First-principles data

monoclinic ZrO2, substitutional Ca impurity at the Zr site adjacent to a substitutional Ca impurity at the Zr site / hybrid DFT (HSE06) (remark: the host may rearrange around Ca_Zr–Ca_Zr(-1)) / total spin moment for q = -1: 1 μ_B